Calculated properties

1. full-Heusler SnMnCo2: r²SCAN0 Co spin moment 1.90 μB, Mn spin moment 4.21 μB [expt.: ordered moment = 0.75 μB (L2_1, for Co), ordered moment = 3.6 μB (L2_1, for Mn)]
2. CoLaGe3 (space group #107): AM05 Co spin moment 0.00 μB